Ba4AsPO (Cmcm), electrons; HSE06+SOC; Seebeck coefficient (1e+18 cm⁻³ doping, 900 K): -500 μV/K; Seebeck coefficient (1e+19 cm⁻³ doping, 900 K): -306 μV/K; Seebeck coefficient (1e+20 cm⁻³ doping, 900 K): -134 μV/K
TlAlSe2 (I4/mcm), holes; r2SCAN+SOC (remark: The undoped crystal's own electrons and holes change the coefficient by 10 μV/K or more up to 10¹⁸ per cm³ at 600 K and up to 10¹⁹ at 900 K, and the second set's often at heavier doping and lower temperature too. Those values hang on the gap, and on giving electrons and holes the same relaxation time. r2SCAN usually makes a gap too narrow. HSE06 gives these bands a gap of 0.79 eV); Seebeck coefficient (1e+18 cm⁻³ doping, 900 K): 48 μV/K; Seebeck coefficient (1e+19 cm⁻³ doping, 900 K): 404 μV/K; Seebeck coefficient (1e+20 cm⁻³ doping, 900 K): 242 μV/K; Seebeck coefficient (1e+21 cm⁻³ doping, 900 K): 76 μV/K
orthorhombic Y2SiP4O15 (P2_12_12), hole carriers; HSE06+SOC; Seebeck coefficient (1e+18 cm⁻³ doping, 900 K): 785 μV/K; Seebeck coefficient (1e+19 cm⁻³ doping, 900 K): 587 μV/K; Seebeck coefficient (1e+20 cm⁻³ doping, 900 K): 389 μV/K; Seebeck coefficient (1e+21 cm⁻³ doping, 900 K): 194 μV/K
monoclinic BaNa2Si2O6 (P2_1), electron carriers; r2SCAN+SOC; Seebeck coefficient (1e+18 cm⁻³ doping, 900 K): -536 μV/K; Seebeck coefficient (1e+19 cm⁻³ doping, 900 K): -339 μV/K; Seebeck coefficient (1e+20 cm⁻³ doping, 900 K): -156 μV/K
monoclinic HfSc2MgN4 (P2/m), hole carriers; HSE06+SOC; Seebeck coefficient (1e+18 cm⁻³ doping, 900 K): 118 μV/K; Seebeck coefficient (1e+19 cm⁻³ doping, 900 K): 459 μV/K; Seebeck coefficient (1e+20 cm⁻³ doping, 900 K): 285 μV/K; Seebeck coefficient (1e+21 cm⁻³ doping, 900 K): 125 μV/K
CdSiN2 (Pna21), holes; HSE06+SOC; Seebeck coefficient (1e+18 cm⁻³ doping, 900 K): 751 μV/K; Seebeck coefficient (1e+19 cm⁻³ doping, 900 K): 553 μV/K; Seebeck coefficient (1e+20 cm⁻³ doping, 900 K): 356 μV/K; Seebeck coefficient (1e+21 cm⁻³ doping, 900 K): 171 μV/K
Bi3AlO6 (Cmc21), electrons; HSE06+SOC; Seebeck coefficient (1e+18 cm⁻³ doping, 900 K): -720 μV/K; Seebeck coefficient (1e+19 cm⁻³ doping, 900 K): -522 μV/K; Seebeck coefficient (1e+20 cm⁻³ doping, 900 K): -324 μV/K; Seebeck coefficient (1e+21 cm⁻³ doping, 900 K): -133 μV/K
monoclinic ordered Bi2Te0.5S2.5 (C2/m), hole carriers; HSE06+SOC; Seebeck coefficient (1e+18 cm⁻³ doping, 900 K): -145 μV/K; Seebeck coefficient (1e+19 cm⁻³ doping, 900 K): -52 μV/K; Seebeck coefficient (1e+20 cm⁻³ doping, 900 K): 244 μV/K; Seebeck coefficient (1e+21 cm⁻³ doping, 900 K): 114 μV/K
orthorhombic AgYBaSe2S (Cmcm), electron carriers; r2SCAN+SOC; Seebeck coefficient (1e+18 cm⁻³ doping, 900 K): -591 μV/K; Seebeck coefficient (1e+19 cm⁻³ doping, 900 K): -394 μV/K; Seebeck coefficient (1e+20 cm⁻³ doping, 900 K): -206 μV/K; Seebeck coefficient (1e+21 cm⁻³ doping, 900 K): -69 μV/K
tetragonal AgSrSF (P4/nmm), electron carriers; r2SCAN+SOC; Seebeck coefficient (1e+18 cm⁻³ doping, 900 K): -523 μV/K; Seebeck coefficient (1e+19 cm⁻³ doping, 900 K): -327 μV/K; Seebeck coefficient (1e+20 cm⁻³ doping, 900 K): -150 μV/K
orthorhombic SnGa2Se4 (Cccm), hole carriers; r2SCAN+SOC; Seebeck coefficient (1e+18 cm⁻³ doping, 900 K): 637 μV/K; Seebeck coefficient (1e+19 cm⁻³ doping, 900 K): 440 μV/K; Seebeck coefficient (1e+20 cm⁻³ doping, 900 K): 250 μV/K; Seebeck coefficient (1e+21 cm⁻³ doping, 900 K): 87 μV/K
Pb3ZrTi2O9 (Cm), electrons; r2SCAN+SOC; Seebeck coefficient (1e+18 cm⁻³ doping, 900 K): -716 μV/K; Seebeck coefficient (1e+19 cm⁻³ doping, 900 K): -518 μV/K; Seebeck coefficient (1e+20 cm⁻³ doping, 900 K): -320 μV/K; Seebeck coefficient (1e+21 cm⁻³ doping, 900 K): -126 μV/K
cubic InCu4Dy (F-43m), hole carriers; r2SCAN+SOC (remark: The undoped crystal's own electrons and holes change the coefficient by 10 μV/K or more up to 10²¹ per cm³ at 300 K, up to 10²¹ at 600 K and up to 10²¹ at 900 K, and the second set's often at heavier doping and lower temperature too. Those values hang on the overlap, and on giving electrons and holes the same relaxation time. r2SCAN can close a real gap. In the DFT code and without spin-orbit coupling, HSE06 gives these bands no gap); Seebeck coefficient (1e+18 cm⁻³ doping, 900 K): 10 μV/K; Seebeck coefficient (1e+19 cm⁻³ doping, 900 K): 12 μV/K; Seebeck coefficient (1e+20 cm⁻³ doping, 900 K): 34 μV/K; Seebeck coefficient (1e+21 cm⁻³ doping, 900 K): 117 μV/K
LiAs (P21/c), electrons; r2SCAN+SOC (remark: The undoped crystal's own electrons and holes change the coefficient by 10 μV/K or more up to 10¹⁸ per cm³ at 600 K and up to 10¹⁹ at 900 K, and the second set's often at heavier doping and lower temperature too. Those values hang on the gap, and on giving electrons and holes the same relaxation time. r2SCAN usually makes a gap too narrow. HSE06 gives these bands a gap of 0.98 eV); Seebeck coefficient (1e+18 cm⁻³ doping, 900 K): -60 μV/K; Seebeck coefficient (1e+19 cm⁻³ doping, 900 K): -412 μV/K; Seebeck coefficient (1e+20 cm⁻³ doping, 900 K): -265 μV/K; Seebeck coefficient (1e+21 cm⁻³ doping, 900 K): -116 μV/K
tetragonal In4CuAg3Te8 (P-4), hole carriers; HSE06+SOC; Seebeck coefficient (1e+18 cm⁻³ doping, 900 K): 504 μV/K; Seebeck coefficient (1e+19 cm⁻³ doping, 900 K): 400 μV/K; Seebeck coefficient (1e+20 cm⁻³ doping, 900 K): 212 μV/K; Seebeck coefficient (1e+21 cm⁻³ doping, 900 K): 83 μV/K
monoclinic yttrium calcium oxoborate (Cm), hole carriers; HSE06+SOC; Seebeck coefficient (1e+18 cm⁻³ doping, 900 K): 782 μV/K; Seebeck coefficient (1e+19 cm⁻³ doping, 900 K): 583 μV/K; Seebeck coefficient (1e+20 cm⁻³ doping, 900 K): 385 μV/K; Seebeck coefficient (1e+21 cm⁻³ doping, 900 K): 187 μV/K
Ba3CaSb2O9 (C2/c), electrons; r2SCAN+SOC; Seebeck coefficient (1e+18 cm⁻³ doping, 900 K): -538 μV/K; Seebeck coefficient (1e+19 cm⁻³ doping, 900 K): -342 μV/K; Seebeck coefficient (1e+20 cm⁻³ doping, 900 K): -158 μV/K
tetragonal SnGa4Sb2Te (I-42m), electron carriers; r2SCAN+SOC (remark: The undoped crystal's own electrons and holes change the coefficient by 10 μV/K or more up to 10¹⁸ per cm³ at 600 K and up to 10¹⁹ at 900 K, and the second set's often at heavier doping and lower temperature too. Those values hang on the gap, and on giving electrons and holes the same relaxation time. r2SCAN usually makes a gap too narrow. HSE06 gives these bands a gap of 0.63 eV); Seebeck coefficient (1e+18 cm⁻³ doping, 900 K): -227 μV/K; Seebeck coefficient (1e+19 cm⁻³ doping, 900 K): -299 μV/K; Seebeck coefficient (1e+20 cm⁻³ doping, 900 K): -188 μV/K
orthorhombic CuLaBaSe2S (Cmcm), hole carriers; r2SCAN+SOC; Seebeck coefficient (1e+18 cm⁻³ doping, 900 K): 747 μV/K; Seebeck coefficient (1e+19 cm⁻³ doping, 900 K): 553 μV/K; Seebeck coefficient (1e+20 cm⁻³ doping, 900 K): 358 μV/K; Seebeck coefficient (1e+21 cm⁻³ doping, 900 K): 180 μV/K
hexagonal Ca3C3Se (P-6m2), hole carriers; r2SCAN+SOC; Seebeck coefficient (1e+18 cm⁻³ doping, 900 K): 665 μV/K; Seebeck coefficient (1e+19 cm⁻³ doping, 900 K): 470 μV/K; Seebeck coefficient (1e+20 cm⁻³ doping, 900 K): 277 μV/K; Seebeck coefficient (1e+21 cm⁻³ doping, 900 K): 113 μV/K
cubic ZrO2 (Fm-3m), holes; r2SCAN+SOC; Seebeck coefficient (1e+18 cm⁻³ doping, 900 K): 779 μV/K; Seebeck coefficient (1e+19 cm⁻³ doping, 900 K): 581 μV/K; Seebeck coefficient (1e+20 cm⁻³ doping, 900 K): 384 μV/K; Seebeck coefficient (1e+21 cm⁻³ doping, 900 K): 198 μV/K
triclinic Na2HPO4·H2O (P-1), hole carriers; HSE06+SOC (remark: The holes are so heavy that they may hop rather than move in bands, which the calculation assumes); Seebeck coefficient (1e+18 cm⁻³ doping, 900 K): 865 μV/K; Seebeck coefficient (1e+19 cm⁻³ doping, 900 K): 666 μV/K; Seebeck coefficient (1e+20 cm⁻³ doping, 900 K): 468 μV/K; Seebeck coefficient (1e+21 cm⁻³ doping, 900 K): 268 μV/K
tetragonal AuPdAgF6 (P4_2nm), electron carriers; HSE06+SOC; Seebeck coefficient (1e+18 cm⁻³ doping, 900 K): -539 μV/K; Seebeck coefficient (1e+19 cm⁻³ doping, 900 K): -547 μV/K; Seebeck coefficient (1e+20 cm⁻³ doping, 900 K): -361 μV/K; Seebeck coefficient (1e+21 cm⁻³ doping, 900 K): -177 μV/K
Na2Se2 (P63/mmc), holes; r2SCAN+SOC (remark: The undoped crystal's own electrons and holes change the coefficient by 10 μV/K or more up to 10¹⁸ per cm³ at 600 K and up to 10¹⁹ at 900 K, and the second set's often at heavier doping and lower temperature too. Those values, of which some even have their sign reversed, hang on the gap, and on giving electrons and holes the same relaxation time. r2SCAN usually makes a gap too narrow. HSE06 gives these bands a gap of 1.27 eV); Seebeck coefficient (1e+19 cm⁻³ doping, 900 K): 516 μV/K; Seebeck coefficient (1e+20 cm⁻³ doping, 900 K): 365 μV/K; Seebeck coefficient (1e+21 cm⁻³ doping, 900 K): 187 μV/K